First-principles data

Rb3Y3NbS8 (rubidium yttrium niobium sulfide) [R-3m, No. 166] | r²SCAN+rVV10 | mean electron mass: 2.20 m_e
SeS [P1] | r²SCAN+rVV10 | mean electron mass: 0.71 m_e
CsNa2VO4 (cesium sodium vanadium oxide) [I-42m, No. 121] | r²SCAN | mean electron mass: 2.10 m_e
Sn2CdZnSe4 (tin cadmium zinc selenide) [I-42m, No. 121] | r²SCAN | mean electron mass: 0.30 m_e
SrCaSe6 [P-4] | PBEsol | mean electron mass: 0.42 m_e
double half-Heusler InNi2SbTi2 | vdW-DF3-opt2 (remark: doubtful) | mean electron mass: 0.72 m_e
GeC [R3m] | r²SCAN | mean electron mass: 0.42 m_e
LiNbBr6 (lithium niobium bromide) [R-3, No. 148] | r²SCAN+rVV10 | mean electron mass: 1.60 m_e
CdO3S-II | r²SCAN | mean electron mass: 1.00 m_e
AsIn3S4Zn [P1, No. 1] | PBEsol+D3 | mean electron mass: 0.13 m_e
Zr2RuPtSb2 (zirconium ruthenium platinum antimonide) [I-42d, No. 122] | r²SCAN | mean electron mass: 1.20 m_e
C4H4CuO6 [P2_12_12, No. 18] | r²SCAN+rVV10 | mean electron mass: 26.00 m_e
RbBa2ReO6 (rubidium barium rhenium oxide) [P2_1/c, No. 14] | r²SCAN | mean electron mass: 1.40 m_e
C6H12Cl4Hg2N4 [Fddd, No. 70] | r²SCAN+rVV10 | mean electron mass: 0.79 m_e
Na6OsO6 (sodium osmium oxide) [R-3, No. 148] | r²SCAN | mean electron mass: 11.00 m_e
La-Ni-Bi compound LaNiBi [F-43m, No. 216] | rMGGAC | mean electron mass: 0.51 m_e
C9H5N [P-1] | r²SCAN+rVV10 (remark: doubtful) | mean electron mass: 2.06 m_e
CsCuVCl6 (cesium copper vanadium chloride) [C2, No. 5] | r²SCAN+U+rVV10 | mean electron mass: 12.00 m_e
PmTb2HoN4 (promethium terbium holmium nitride) [P2/m, No. 10] | r²SCAN | mean electron mass: 0.17 m_e
C6H14Cl2N2O2Pt [Pc, No. 7] | r²SCAN+rVV10 | mean electron mass: 6.00 m_e
LuCd2SbO6 [R3] | r²SCAN | mean electron mass: 0.28 m_e
CuAgAl2Te4 (copper silver aluminum telluride) [Aem2, No. 39] | r²SCAN | mean electron mass: 0.17 m_e
RbBeInBr4 (rubidium beryllium indium bromide) [P2_1/m, No. 11] | r²SCAN+rVV10 | mean electron mass: 1.50 m_e
F6Ni3O6Sb4 [I-43m, No. 217] | r²SCAN+U | mean electron mass: 0.55 m_e
BaCl2H [P2/m, No. 10] | N12 | mean electron mass: 0.71 m_e
GeO6PbTi2 [Fm-3m, No. 225], at 8 GPa | LDA (remark: doubtful) | mean electron mass: 0.59 m_e
Sr2HfZr2O8 (strontium hafnium zirconium oxide) [C2/m, No. 12] | EV93 | mean electron mass: 1.50 m_e
NaLaGa4S8 (sodium lanthanum gallium sulfide) [Fddd, No. 70] | r²SCAN | mean electron mass: 0.75 m_e
C14H10O2N4 [P-1, No. 2] | r²SCAN+rVV10 | mean electron mass: 3.90 m_e
Na4CaH6 (sodium calcium hydride) [Cmcm, No. 63] | r²SCAN | mean electron mass: 0.68 m_e
MgCoGeO4 [Imma] | r²SCAN+U | mean electron mass: 0.38 m_e
NaGaSe2 (sodium gallium selenide) [I-42d, No. 122] | PBEsol | mean electron mass: 0.20 m_e